DFT results

At the r2SCAN+U+rVV10 level, Mn₃In₂Br₈ in C2/m shows an EFG Vzz (In) of -3.49 ×10²¹ V/m², an EFG asymmetry parameter η at the In site of 0.10, an abs(CQ) for In of 65.1 MHz and a highest zero-field quadrupole resonance frequency of the In nuclei of 10.8 MHz.
According to r2SCAN+rVV10, C₆H₈AuN₃ in C2/m has a hole effective mass along b of 0.14 m₀ and an effective mass of holes in the a direction of 3.7 m₀.
At the r2SCAN meta-GGA level, SrLaPt₂Zn₂ in P3̄m1 shows a D(EF) with spin-orbit interaction of 0.67 per eV per atom.
According to r2SCAN meta-GGA, Y₃Mg₃RhCuGa in P6̄ has a reflectance (λ = 450 nm) of 60 %, a reflectance (λ = 550 nm) of 64 %, a reflectance (λ = 633 nm) of 59 % and a reflectance (λ = 650 nm) of 58 %.
According to r2SCAN meta-GGA, a small electron polaron in BaLu₂O₄ in Pnma (remark: no self-trapped carrier was found) has a trapping energy E_trap of 0.00 eV.
According to HSE06 hybrid DFT, a vacancy of Ca next to interstitial H in CaF2 in Fm-3m has a complex binding energy (energy cost of separating the pair) for Fermi level in the middle of the gap of 2.17 eV.
According to r2SCAN meta-GGA, the (100) surface of FrGaP in Immm (5.8 Å film) has a vacuum work function of 2.73 eV.
At the r2SCAN+rVV10 shifted to the HSE06 gap level, C₂₂H₁₄Cl₂O in Pc shows a direct absorption edge (α = 1 μm⁻¹) of 3.06 eV, a theoretical onset energy in excess of the band gap Eg of 0.41 eV, a direct absorption edge (α = 10 μm⁻¹) of 3.32 eV, an α_dir(589 nm) of 0.00 per μm and an ideal solar cell efficiency η (thickness L = 0.5 μm, direct absorption) of 3.2 %.
According to r2SCAN meta-GGA, strontium dialuminate (SrAl₄O₇) in Pmn2₁ (at 300 K) has a frequency below which phonons contribute 50% of κL of 309 cm-1 and a frequency below which phonons contribute 90% of κL of 568 cm-1.
At the r2SCAN with HSE06 band edges level, Mg vacancy in Cu2MgSnS4 in I-42m (in the growth that favours it most) (remark: further charges may be stable) shows an E_form (EF at midgap) of 1.50 eV.
According to r2SCAN meta-GGA, double perovskite Ba₂LuIrO₆ has a ⟨q_Bader⟩(Ba) of 1.58 e, a ⟨q_Bader⟩(Lu) of 2.16 e, a ⟨q_Bader⟩(Ir) of 2.04 e and a ⟨q_Bader⟩(O) of -1.23 e.
At the r2SCAN with HSE06 band edges level, a Fe dopant on a Dy site in AgDy3GeS7 in P6_3 (at the defect's most favorable μ limit) shows a ΔEf(q = -3) with the Fermi energy at the VBM of 8.21 eV.